When GdPuO4 (#141) is calculated with r²SCAN+U, the total magnetic moment per atom is 1.7 μ_B/atom.

We ran r²SCAN+rVV10 with HSE06 band edges on interstitial H in CdZnTe2 (Cm) (in the growth that favours it most) and found that its energy of defect formation with the Fermi level at the gap centre is 2.11 eV.

When K7Fe5S10 (#15) is calculated with r²SCAN+rVV10, the minimum iron–sulfur bond distance d_min is 2.24 Å and the minimum potassium–sulfur bond distance d_min is 3.05 Å.

When KNaPH (#156) is calculated with HISS, the lowest zone-center optical phonon frequency (negative if imaginary) is 77.89 cm⁻¹.

We ran r2SCAN meta-GGA on SrCuAl (#129) (remark: metallic, and in good metals electrons carry most of the heat) and found that its K/μ is 1.28, its P-wave velocity V_P is 3.18 km/s, its transverse sound velocity is 1.96 km/s, its v_m is 2.17 km/s, its characteristic Debye temperature Θ is 222 K and its amorphous limit of the lattice thermal conductivity is 0.47 W m⁻¹ K⁻¹.

We ran r2SCAN meta-GGA on CuAuBe2 (Fm-3m) and found that its bulk modulus B is 160 GPa.

We ran r²SCAN+rVV10 and r²SCAN on Sn3WO6 (C2/c) and found that its electron Fröhlich coupling constant is 2.92, its electron polaron binding energy is 136 meV and its effective longitudinal optical phonon frequency is 45 meV.

We ran r²SCAN+U shifted to the HSE06 gap on Fe9Ga7O24 (#1) and found that its long-wavelength index of refraction is 2.11, its electronic dielectric constant is 4.44, its real refractive index (589 nm) is 2.19, its Δn(λ → ∞) is 0.063, its 589 nm birefringence is 0.073 and its reciprocal dispersive power is 17.

We ran r2SCAN meta-GGA on Ra2MgPuO6 (#225) and found that its magnitude of m_s(Pu) with SOC is 1.87 μB.

When Si-Sr-Al-O-N glass (cation ratio Si:Sr:Al = 57:35:8, N/(N+O) = 0.36) is calculated with r²SCAN+rVV10 (remark: a learned potential made the glass), the average BEC of Al is 2.58 e, the average BEC of N is -2.22 e, the average BEC of O is -1.92 e, the average BEC of Si is 2.99 e and the average BEC of Sr is 2.46 e.

When RhPtCu (#156) is calculated with r2SCAN meta-GGA, the DOS(E_F) is 0.92 per eV per atom.

We ran r²SCAN+D3(BJ) on C7H3AtN4 (#4) (at 1.5 GPa) and found that its calculated band gap is 2.3 eV.

We ran r2SCAN meta-GGA on SrCu2Ga3 (P6/mmm) and found that its electric field gradient V_zz at Sr is 3.95 ×10²¹ V/m², its Sr-site field-gradient asymmetry parameter is 0.00, its Sr quadrupolar coupling constant C_Q (absolute value) is 29.1 MHz, its highest NQR transition frequency for Sr is 4.85 MHz, its electric field gradient V_zz at Cu is -0.70 ×10²¹ V/m² and its Cu-site field-gradient asymmetry parameter is 0.00.

When Hg3In6P5S4 (#119) is calculated with r²SCAN+rVV10, with independent particles, the thin-film extinction coefficient (k) at λ = 193 nm is 2.12, the film refractive index at 193 nm is 1.63 and the film thickness required to reach an optical density of 3 at 193 nm is 51 nm.

When YPdAl2 (#63) is calculated with r2SCAN meta-GGA, the imaginary part of the interband dielectric function at 3 eV is 9.0 and the imaginary part of the interband dielectric function at 5 eV is 8.8.

We ran r2SCAN meta-GGA on Sc5Ru3 (P63/mcm) and found that its total magnetic moment per atom is 0.0 μ_B/atom.